Computed values

* Mg5Ga4Sn (space group P4/mmm): DFT (r2SCAN) states at Fermi level with spin-orbit coupling 0.34 per eV per atom
* Sc2Te3 (space group Fddd): r²SCAN+rVV10 states at Fermi level with spin-orbit coupling 0.018 per eV per atom
* La3Ir3Si (space group C2/m): DFT (r2SCAN) states at Fermi level with spin-orbit coupling 0.49 per eV per atom, cohesive energy with spin-orbit coupling 5.90 eV/atom
* Y8IrAg2 (space group C2/m): DFT (r2SCAN) states at Fermi level with spin-orbit coupling 0.64 per eV per atom
* SrCa8Ir2 (space group C2/m): DFT (r2SCAN) states at Fermi level with spin-orbit coupling 0.67 per eV per atom
* Ca2Pt4Ga3Sn (space group P-4m2): DFT (r2SCAN) states at Fermi level with spin-orbit coupling 0.45 per eV per atom
* Ni2Ru4Pt3 (space group C2/m): DFT (r2SCAN) states at Fermi level with spin-orbit coupling 0.88 per eV per atom, cohesive energy with spin-orbit coupling 5.42 eV/atom
* PtCu3Au2 (space group Cmmm): DFT (r2SCAN) states at Fermi level with spin-orbit coupling 0.28 per eV per atom
* SrIr (space group P63/mmc): r²SCAN+rVV10 states at Fermi level with spin-orbit coupling 0.76 per eV per atom
* Ti6Fe5Ir (space group Immm): DFT (r2SCAN) states at Fermi level with spin-orbit coupling 0.47 per eV per atom, cohesive energy with spin-orbit coupling 5.15 eV/atom
* Sr6PdAu2N (space group P21/c): DFT (r2SCAN) states at Fermi level with spin-orbit coupling 0.62 per eV per atom
* HfTiNbZn (space group P4mm): DFT (r2SCAN) states at Fermi level with spin-orbit coupling 0.97 per eV per atom, cohesive energy with spin-orbit coupling 4.71 eV/atom
* Ca2FeIr4Ge3 (space group P-4m2): DFT (r2SCAN) states at Fermi level with spin-orbit coupling 0.37 per eV per atom
* Sr2PtZn3Sn4 (space group P-4m2): DFT (r2SCAN) states at Fermi level with spin-orbit coupling 0.34 per eV per atom
* Hf5CoAs3 (space group Pnma): DFT (r2SCAN) states at Fermi level with spin-orbit coupling 0.38 per eV per atom
* CaIr2Ge2 (space group P4/nmm): DFT (r2SCAN) states at Fermi level with spin-orbit coupling 0.40 per eV per atom
* Pd5Au2Zn2 (space group C2/m): DFT (r2SCAN) states at Fermi level with spin-orbit coupling 0.35 per eV per atom
* Hf3CoPd2Zn3 (space group P-62m): DFT (r2SCAN) states at Fermi level with spin-orbit coupling 0.31 per eV per atom
* Mg5Pt4Sn (space group P4/mmm): DFT (r2SCAN) states at Fermi level with spin-orbit coupling 0.21 per eV per atom
* La3Pt2Ge4 (space group C2/m): DFT (r2SCAN) states at Fermi level with spin-orbit coupling 0.48 per eV per atom
* W12SiB6 (space group Im-3): DFT (r2SCAN) states at Fermi level with spin-orbit coupling 0.50 per eV per atom, cohesive energy with spin-orbit coupling 7.16 eV/atom
* Ba2RuIrGa6 (space group Fm-3m): DFT (r2SCAN) states at Fermi level with spin-orbit coupling 0.34 per eV per atom
* BaCdSbH (space group P4/nmm): r²SCAN+rVV10 states at Fermi level with spin-orbit coupling 0.004 per eV per atom
* Ta2VW (space group Fm-3m): DFT (r2SCAN) states at Fermi level with spin-orbit coupling 0.67 per eV per atom, cohesive energy with spin-orbit coupling 6.89 eV/atom